According to r²SCAN, the 155Gd nuclear gamma resonance (NGR) spectrum of cubic LiGd2Ru (Fm-3m) has a Gd isomer shift relative to the SmPd3 source of -0.02 mm/s and a quadrupole coupling eQV_zz at the Gd site of 0.00 mm/s.
At the r²SCAN level, the 155Gd nuclear gamma resonance (NGR) spectrum of monoclinic GdMoO5 (P21/c) shows a Gd isomer shift relative to the SmPd3 source of 0.60 mm/s, a quadrupole coupling eQV_zz at the Gd site of -6.39 mm/s, an EFG Vzz (Gd) of -14.5 ×10²¹ V/m² and a quadrupole asymmetry parameter for gadolinium of 0.93.